At the r2SCAN with HSE06 band edges level, V<sub>Zn</sub> in cubic Zn<sub>2</sub>Ti<sub>3</sub>O<sub>8</sub> (remark: further charges may be stable) shows an E<sub>ZPL</sub> (electron capture, initial charge +2) of 2.72 eV.

According to r2SCAN+rVV10 with HSE06 band edges, Co<sub>Zr</sub> in zirconium disulfide (ZrS<sub>2</sub>) (R-3m, No. 166) has an E<sub>ZPL</sub> (electron capture, initial charge 0) of 1.09 eV, a lattice reorganization energy λ (e⁻ capture, initial q = 0) of 0.28 eV, a mean phonon energy of the q → q − 1 electron-capture transition with q = 0 of 31 meV, a Huang–Rhys factor S (lower bound, electron capture, q = 0) of 9.0, a classical barrier for nonradiative electron capture in the 0 charge state of 0.58 eV and a photoluminescence peak energy for radiative recombination of a conduction-band electron with the defect in charge state 0 of 0.81 eV.

At the r2SCAN with HSE06 band edges level, V<sub>Nb</sub> in ZnZrNb<sub>2</sub>O<sub>8</sub> (P2, No. 3) (Wyck. 1d, x/a = 0.5, y/b = 0.89, z/c = 0.5) (remark: further charges may be stable) shows a zero-phonon line (ZPL) for hole capture at q = -2 of 2.64 eV, an E<sub>rel</sub> (h⁺ capture at q = -2) of 1.75 eV, a PL peak position for radiative hole capture by the -2 charge state of 0.90 eV and an emission FWHM at 300 K for hole capture in charge state -2 of 0.75 eV.

At the r2SCAN with HSE06 band edges level, H<sub>i</sub> in Mg<sub>2</sub>Ti<sub>3</sub>O<sub>8</sub> (P6<sub>3</sub>mc, No. 186) (remark: further charges may be stable) shows a zero-phonon line (ZPL) for hole capture at q = 0 of 3.71 eV, an E<sub>rel</sub> (h⁺ capture at q = 0) of 0.76 eV, a ⟨ħω⟩ (h⁺ capture, initial q = 0) of 77 meV, a Huang–Rhys factor (lower bound) for hole capture in the 0 charge state of 9.9, a classical NMP hole-capture barrier (initial charge state 0) of 2.89 eV and a PL peak position for radiative hole capture by the 0 charge state of 2.96 eV.

At the r2SCAN with HSE06 band edges level, a substitutional thulium impurity at the tin site in orthorhombic Ge1 O4 Sn1 (Cmmm) (remark: further charges may be stable) shows an E<sub>ZPL</sub> (electron capture, initial charge 0) of 2.19 eV, a lattice reorganization energy λ (e⁻ capture, initial q = 0) of 1.10 eV, a mean phonon energy of the q → q − 1 electron-capture transition with q = 0 of 57 meV, a Huang–Rhys factor S (lower bound, electron capture, q = 0) of 19.3, a classical barrier for nonradiative electron capture in the 0 charge state of 0.27 eV and a photoluminescence peak energy for radiative recombination of a conduction-band electron with the defect in charge state 0 of 1.09 eV.

According to r2SCAN with HSE06 band edges, interstitial Cu in YF3 (P63/m) (remark: further charges may be stable) has an E<sub>ZPL</sub> (electron capture, initial charge +2) of 6.56 eV, a lattice reorganization energy λ (e⁻ capture, initial q = +2) of 1.91 eV, a mean phonon energy of the q → q − 1 electron-capture transition with q = +2 of 46 meV, a Huang–Rhys factor S (lower bound, electron capture, q = +2) of 41.9 and a photoluminescence peak energy for radiative recombination of a conduction-band electron with the defect in charge state +2 of 4.65 eV.

According to r2SCAN with HSE06 band edges, N<sub>O</sub> in pre-perovskite lead titanate (site multiplicity 8, Wyckoff letter h, frac. coords 0.03 0.6 0) has an E<sub>ZPL</sub> (electron capture, initial charge 0) of 2.56 eV, a mean phonon energy of the q → q − 1 electron-capture transition with q = 0 of 64 meV and a photoluminescence peak energy for radiative recombination of a conduction-band electron with the defect in charge state 0 of 1.61 eV.

According to r2SCAN with HSE06 band edges, O vacancy in CaV2O6 (C2/m) (site 4i at 0.09 0 0.73) (remark: further charges may be stable) has an E<sub>ZPL</sub> (electron capture, initial charge +2) of 2.26 eV, a lattice reorganization energy λ (e⁻ capture, initial q = +2) of 1.00 eV, a mean phonon energy of the q → q − 1 electron-capture transition with q = +2 of 49 meV, a Huang–Rhys factor S (lower bound, electron capture, q = +2) of 20.4, a classical barrier for nonradiative electron capture in the +2 charge state of 0.39 eV and a photoluminescence peak energy for radiative recombination of a conduction-band electron with the defect in charge state +2 of 1.26 eV.

According to DD-RSH-CAM, Fe<sub>i</sub> in rhombohedral yttrium oxyfluoride (R-3m, No. 166) (remark: further charges may be stable) has a zero-phonon line (ZPL) for hole capture at q = +1 of 5.14 eV, an E<sub>rel</sub> (h⁺ capture at q = +1) of 1.17 eV, a ⟨ħω⟩ (h⁺ capture, initial q = +1) of 59 meV, a Huang–Rhys factor (lower bound) for hole capture in the +1 charge state of 19.7, a classical NMP hole-capture barrier (initial charge state +1) of 3.38 eV and a PL peak position for radiative hole capture by the +1 charge state of 3.97 eV.

According to HSE06, Mg on W's site in 2H-WSe2 (P63/mmc) (remark: further charges may be stable) has a zero-phonon line (ZPL) for hole capture at q = -2 of 1.17 eV, an E<sub>rel</sub> (h⁺ capture at q = -2) of 0.03 eV, a PL peak position for radiative hole capture by the -2 charge state of 1.14 eV and an emission FWHM at 300 K for hole capture in charge state -2 of 0.10 eV.

According to HSE06, interstitial Al in 2H-WS2 (P63/mmc) (remark: further charges may be stable) has an E<sub>ZPL</sub> (electron capture, initial charge +2) of 1.19 eV, a lattice reorganization energy λ (e⁻ capture, initial q = +2) of 0.03 eV, a photoluminescence peak energy for radiative recombination of a conduction-band electron with the defect in charge state +2 of 1.16 eV and an emission bandwidth at 300 K for electron capture by a center of charge +2 of 0.09 eV.

At the r2SCAN with HSE06 band edges level, O<sub>i</sub> in inverse spinel magnesium gallate (Imma, No. 74) (remark: further charges may be stable) shows an E<sub>ZPL</sub> (electron capture, initial charge +1) of 3.29 eV, a lattice reorganization energy λ (e⁻ capture, initial q = +1) of 1.08 eV, a mean phonon energy of the q → q − 1 electron-capture transition with q = +1 of 84 meV, a Huang–Rhys factor S (lower bound, electron capture, q = +1) of 12.8, a classical barrier for nonradiative electron capture in the +1 charge state of 1.14 eV and a photoluminescence peak energy for radiative recombination of a conduction-band electron with the defect in charge state +1 of 2.21 eV.

According to r2SCAN+rVV10 with HSE06 band edges, As<sub>Se</sub> in Rb<sub>2</sub>Pd<sub>3</sub>Se<sub>4</sub> (Fddd, No. 70) has an E<sub>ZPL</sub> (electron capture, initial charge 0) of 0.84 eV, a lattice reorganization energy λ (e⁻ capture, initial q = 0) of 0.21 eV, a mean phonon energy of the q → q − 1 electron-capture transition with q = 0 of 15 meV, a Huang–Rhys factor S (lower bound, electron capture, q = 0) of 14.5, a classical barrier for nonradiative electron capture in the 0 charge state of 0.46 eV and a photoluminescence peak energy for radiative recombination of a conduction-band electron with the defect in charge state 0 of 0.63 eV.

According to r2SCAN with HSE06 band edges, Li on Mg's site in high-temperature clinoenstatite (MgSiO3) (C2/c) (site 4e at 0 0.74 0.25) (remark: further charges may be stable) has an E<sub>ZPL</sub> (electron capture, initial charge 0) of 4.60 eV, a lattice reorganization energy λ (e⁻ capture, initial q = 0) of 1.43 eV, a mean phonon energy of the q → q − 1 electron-capture transition with q = 0 of 83 meV, a Huang–Rhys factor S (lower bound, electron capture, q = 0) of 17.1, a classical barrier for nonradiative electron capture in the 0 charge state of 1.77 eV and a photoluminescence peak energy for radiative recombination of a conduction-band electron with the defect in charge state 0 of 3.18 eV.

According to r2SCAN with HSE06 band edges, V<sub>O</sub> in rhombohedral samarium oxyfluoride (remark: further charges may be stable) has a zero-phonon line (ZPL) for hole capture at q = +1 of 3.77 eV and a ⟨ħω⟩ (h⁺ capture, initial q = +1) of 38 meV.

According to r2SCAN with HSE06 band edges, Li<sub>Sr</sub> in SrZr(PO<sub>4</sub>)<sub>2</sub> (P-1, No. 2) (remark: further charges may be stable) has an E<sub>ZPL</sub> (electron capture, initial charge 0) of 4.44 eV, a lattice reorganization energy λ (e⁻ capture, initial q = 0) of 1.49 eV, a mean phonon energy of the q → q − 1 electron-capture transition with q = 0 of 81 meV, a Huang–Rhys factor S (lower bound, electron capture, q = 0) of 18.4, a classical barrier for nonradiative electron capture in the 0 charge state of 1.45 eV and a photoluminescence peak energy for radiative recombination of a conduction-band electron with the defect in charge state 0 of 2.94 eV.